According to r2SCAN meta-GGA, monoclinic Ni8CuB2 (nickel copper boride) in C2/m, no. 12 has a density of states at the Fermi energy of 0.94 per eV per atom.
At the HSE06 hybrid DFT level, orthorhombic Mo2RhAg5 intermetallic in Amm2, no. 38 shows a calculated Eg of 0.00 eV.
According to r2SCAN with spin–orbit coupling, monoclinic PbThTe3 (lead thorium telluride) in P21/m, no. 11 has a VB spin splitting of 0.00 meV, a valence-band spin-splitting strength αv of 0.00 eV Å, a spin splitting ΔCB of 0.00 meV and a k-linear conduction-band spin-splitting coefficient of 0.00 eV Å.
At the r2SCAN meta-GGA level, a Si substitutional on P (next to 4 Al) in trigonal In3Al3P2As4 in P3m1, no. 156 (1 of 6 replaced) (remark: doubtful) shows a substitutional energy of 2.31 eV.
According to HSE06 hybrid DFT, hexagonal WCu3Al2 intermetallic in P63/mmc, no. 194 has a heat of formation of 0.05 eV atom⁻¹.
At the r2SCAN with spin–orbit coupling level, electrons in Sr2AlSiP in P21/m (remark: The undoped crystal's own electrons and holes change the coefficient by 10 μV/K or more up to 10¹⁹ per cm³ at 600 K and up to 10²⁰ at 900 K, and the second set's often at heavier doping and lower temperature too. Those values, of which some even have their sign reversed, hang on the gap, and on giving electrons and holes the same relaxation time. r2SCAN usually makes a gap too narrow. HSE06 gives these bands a gap of 0.73 eV) shows a 300 K Seebeck coefficient when doped to 1e+18 carriers per cubic centimeter of -550 uV/K, a 300 K Seebeck coefficient when doped to 1e+19 carriers per cubic centimeter of -353 uV/K, a 300 K Seebeck coefficient when doped to 1e+20 carriers per cubic centimeter of -168 uV/K and a 300 K Seebeck coefficient when doped to 1e+21 carriers per cubic centimeter of -43 uV/K.
At the r2SCAN meta-GGA level, orthorhombic NbPdPt intermetallic in Imm2, no. 44 shows a wavelength of the reflectance dip of 480 nm and a reflectivity at the dip of 52 %.
According to PET-OMat-S (machine-learned potential), cubic LiScPdGe (lithium scandium palladium germanide) in P-43m, no. 215 has a polycrystalline shear modulus in the Voigt-Reuss-Hill approximation of 32.05 GPa, an aggregate Young's modulus Y (VRH) of 85.25 GPa, a maximum phonon frequency at Γ (simulation cell) of 389.4 cm⁻¹, a total-energy difference E − E(ordered F-43m) of 199.3 meV/atom, a polycrystalline Poisson's ratio ν (Hill average) of 0.330 and an isotropic aggregate VP of 4.678 km s⁻¹.
At the r2SCAN meta-GGA level, the (210) surface of TiB in Pnma shows an E_surf of 2.88 J m⁻².
At the G0W0@HSE06 level, Fe3O4 in Imma shows a splitting between majority- and minority-spin conduction band edges in HSE06-based G0W0 of 0.98 eV and a valence band edge spin splitting (HSE06+G0W0) of 1.85 eV.
According to HSE06 hybrid DFT, orthorhombic TmCrO3 (thulium chromium oxide) in Pnma, no. 62 (remark: 4f moments left out) has a maximum magnitude of the atomic-sphere moment μ(Cr) of 2.41 μB. Experiment gives TmCrO3 (Pnma) an ordered moment of 2.58 μB (for Cr, 4.2 K).
According to r2SCAN+rVV10, CdSe (10-10) (P63mc) with a ThSe (100) (Fm-3m) overlayer (remark: this method failed a lab check: work of separation) has a work of separation of 0.901 J m⁻².
According to r2SCAN+rVV10, triclinic C18H26Mo4N6O14 in P-1, no. 2 has an E above hull of 167 meV/atom, a cohesive energy of 4.92 eV atom⁻¹ and a calculated density of 2.49 g/cm3.
According to r2SCAN meta-GGA, tetragonal Ba2Au4Sn3Bi intermetallic in P-4m2, no. 115 has a density of states at the Fermi energy of 0.45 per eV per atom.
According to DFT (PBEsol), orthorhombic RuCo4Al5 intermetallic in Cmmm, no. 65 has a DOS within ~0.4 eV of EF of 0.408 states/eV per atom.
According to r2SCAN meta-GGA, the (10-12) face of hexagonal FePtGa intermetallic in P63/mmc, no. 194 has an E_surf of 1.39 J m⁻².
According to r2SCAN+rVV10, orthorhombic MnTa2NbS8 (manganese tantalum niobium sulfide) in Pmm2, no. 25 has a magnitude of CQ(Nb) of 59.7 MHz and a highest zero-field quadrupole resonance frequency of the Nb nuclei of 9.55 MHz.
At the r2SCAN meta-GGA level, trigonal Pr2O2Se in P-3m1, no. 164 (temperature: 300 K) shows a frequency ω at which the normalized cumulative κL of 100 nm grains reaches 50% of 89 cm⁻¹ and a frequency ω at which the normalized cumulative κL of 100 nm grains reaches 90% of 138 cm⁻¹.
According to r2SCAN+rVV10 shifted to the HSE06 gap, monoclinic RbCdScSe3 (rubidium cadmium scandium selenide) in P21/m, no. 11 has a refractive index n at 31° from [100] (λ = 589 nm) of 2.40, a n (E ∥ b, λ = 589 nm) of 2.62 and a n (λ = 589 nm, E at 50° to c) of 2.70.
According to r2SCAN+rVV10, monoclinic Ag2AlTe3 (silver aluminum telluride) in Cc, no. 9 has a C46 of -1.7 GPa.
At the Boltzmann equation in r2SCAN+rVV10 level, AgMg2AlSe4 in I-42m shows a coherence fraction κC/(κP + κC) at room temperature from r2SCAN BTE calculations of 3.99 %, a lattice thermal conductivity anisotropy ratio κ_max/κ_min at room temperature (BTE, r2SCAN) of 1.02, a minimum over directions of the lattice thermal conductivity κl at room temperature from r2SCAN Boltzmann transport of 2.50 W/(m K), a mean relative spectral width of the phonon modes at room temperature from Boltzmann transport theory at the r²SCAN level of 2.01 %, an average lattice thermal conductivity at room temperature from the Boltzmann transport equation with r2SCAN of 2.53 W/(m K) and an average κ_lat (r2SCAN+vdW, 300 K, grain size 20 nm) of 0.990 W/(m K).
At the SG4 level, orthorhombic ordered Sn0.75Ge0.25O2 in C222, no. 21 shows an average electron effective mass of 0.23 m0.
At the r2SCAN meta-GGA level, SrZr3O4F6 in Fm-3m (at 300 K) shows a frequency ω at which the normalized cumulative κL of 100 nm grains reaches 50% of 76 cm⁻¹ and a frequency ω at which the normalized cumulative κL of 100 nm grains reaches 90% of 272 cm⁻¹.
According to r2SCAN meta-GGA, orthorhombic AgVO2(SeO3) in Pbcm, no. 57 has an effective mass of electrons along the crystallographic c axis of 0.40 m0 and an electron effective mass along b of 6.4 m0.